{"formula": "Zr4CoPd", "sg": "P4/mmm", "case": "on the lattice of Ti4CoPd", "xc": "PBEsol+DMFT", "Sommerfeld coefficient [mJ/(mol K²)]": 14.388}
{"formula": "AgCo2Mg6", "sg": "P-3m1, #164", "xc": "PBEsol+DMFT", "Sommerfeld coefficient [mJ/(mol K²)]": 29.898}
{"formula": "La2CoSn", "sg": "R3m", "xc": "PBEsol+DMFT", "Sommerfeld coefficient [mJ/(mol K²)]": 15.112}
{"formula": "NiSb2", "sg": "Fm-3m", "case": "on the lattice of PtSb2", "xc": "PBEsol+DMFT", "Sommerfeld coefficient [mJ/(mol K²)]": 3.570}